Computed values

| formula | space group | case | method | remark | result |
|---|---|---|---|---|---|
| orthorhombic Sr3Bi2O | Pbam | - | r2SCAN+rVV10 | - | ΔEf -1.63 eV per atom |
| NZP-type SrTi4(PO4)6 | - | free holes | HSE06 + SOC | The holes are so heavy that they may hop rather than move in bands, which the calculation assumes | Seebeck coefficient S at T = 300 K and doping concentration 1e+18 cm⁻³ 779 μV K⁻¹; Seebeck coefficient S at T = 300 K and doping concentration 1e+19 cm⁻³ 581 μV K⁻¹; Seebeck coefficient S at T = 300 K and doping concentration 1e+20 cm⁻³ 382 μV K⁻¹; Seebeck coefficient S at T = 300 K and doping concentration 1e+21 cm⁻³ 178 μV K⁻¹ |
| monoclinic Sn4PbGeSi2 | Cm | +3% biaxial strain in the (001) plane | HSE06 | - | cell volume per atom 30.9 Å³ per atom |
| K2PtCl6-type Cs2RhCl6 | - | - | r2SCAN+rVV10 | - | m(Rh) 0.60 μB; m(Cl) 0.04 μB |
| monoclinic Cu2MgSiSeS3 | Cm | - | r2SCAN | - | Fröhlich coupling constant α for electrons 0.375; Eb (electron polaron) 16 meV; polaron-renormalized electron effective mass 0.28 m_e; Fröhlich polaron coupling constant for holes 0.761; polaron binding energy Ep (holes) 33 meV; hole polaron effective mass 1.2 m_e |
| monoclinic CeY2PuSe4 | P2/m | - | r2SCAN | - | ΔEf -2.05 eV per atom |
| orthorhombic AgZr2F11 | Ibam | - | r2SCAN | - | Ag 4d electron count per atom (filled states) 8.8; VBM-referenced center of mass of the occupied Ag 4d partial DOS -3.08 eV; Zr 4d electron count per atom (filled states) 1.5; VBM-referenced center of mass of the occupied Zr 4d partial DOS -2.74 eV; F 2p electron count per atom (filled states) 5.5; VBM-referenced center of mass of the occupied F 2p partial DOS -1.76 eV |
| Ca4Al2Si2O11 | C2 | - | r2SCAN | signs depend on the cell's orientation | piezoelectric stress coefficient e14 0.06 C/m²; piezoelectric stress coefficient e16 0.37 C/m²; piezoelectric stress coefficient e21 0.29 C/m²; piezoelectric stress coefficient e22 -0.04 C/m²; piezoelectric stress coefficient e23 -0.21 C/m²; piezoelectric stress coefficient e25 -0.02 C/m² |
| monoclinic LaPO4 | P2_1/c | at 600 K | r2SCAN | - | median free path of the heat carriers 8.4 nm; median vg (heat carriers) 2.7 km s⁻¹; median lifetime of the phonons responsible for heat conduction 2.8 ps |
| monoclinic Ag3Sb11 | Cm | - | AM05 | - | ΔEf 0.17 eV per atom |
| orthorhombic CmRhIr | Imma | - | r2SCAN | - | imaginary dielectric function ε2 (interband only) at 3 eV 16; imaginary dielectric function ε2 (interband only) at 5 eV 9.3 |
| monoclinic LiScCl4 | P2/m | - | r2SCAN+rVV10 | - | electron effective mass 1.90 m_e |
| monoclinic Ca2PtAu2 | C2/m | - | r2SCAN | - | nearest-neighbour Pt–Au distance 2.69 angstrom; nearest-neighbour Ca–Au distance 2.97 angstrom; nearest-neighbour Ca–Pt distance 2.98 angstrom |
| rhombohedral PtN2O2 | R-3m | at 3 GPa | rev-vdW-DF2 | - | theoretical lowest direct band-gap energy E_dir 2.219 eV |
| trigonal LaCoRuO6 | P312 | - | r2SCAN+U | - | μ_0M_s 0.21 T; spin polarization at EF 100 % |
| orthorhombic ScAg5Zn2 | Amm2 | - | r2SCAN | - | reflectance dip wavelength 480 nm; reflectance at the dip 56 % |
| rhombohedral BiSbSeTe2 | R-3m | - | MACE-MPA-0+D3(BJ) (machine-learned potential) | - | bulk modulus B 36 GPa |
| monoclinic Cu10Hg3Zn2Ge5S20 | C2 | - | r2SCAN | - | bulk modulus B 79 GPa |
| tetragonal Pd6SnTe | P4/mmm | - | r2SCAN | - | N(EF) with SOC 0.63 per eV per atom |
| hexagonal Zr4B6S | P-6m2 | - | r2SCAN | - | ΔEf -1.18 eV per atom |
| hexagonal ScGaO3 | P6_3cm | - | HSE06 | - | net magnetic moment μ 0.00 μ_B/atom |
| orthorhombic Ho3WB7 | Cmcm | - | r2SCAN | - | cell volume per atom 11.7 Å³ per atom |
| black dioptase (CuSiO3) | R-3 | - | PBEsol+U | - | vibrational frequency with the highest IR intensity 1012 1/cm; integrated IR intensity (strongest peak) 612 km/mol; total integrated IR intensity 3244 km/mol; frequency of the highest polar LO mode 1071 1/cm |
| rhombohedral Y4NS2 | R-3m | - | r2SCAN | - | ωp 2.66 eV; RMS Fermi velocity 4.67 ×10⁵ m/s; interconnect figure of merit ρλ 33.9 ×10⁻¹⁶ Ω m²; minimum plasma frequency 1.74 eV; largest principal plasma frequency 3.01 eV; best-axis ρλ 26.8 ×10⁻¹⁶ Ω m² |